Calculated properties

[DFT-r2SCAN] LaY2Ge4 in Immm, orthorhombic: highest vibration at Γ, without the longitudinal shift = 219 cm⁻¹, lowest optical vibration = 49 cm⁻¹, frequency of La in step with its own copies = 99.9 cm⁻¹